PET-OMat-S (machine-learned potential) run on Co2 Mn1 Pt8 in C2/m, monoclinic finished: unit cell volume (Z = 2) = 323.9 Å³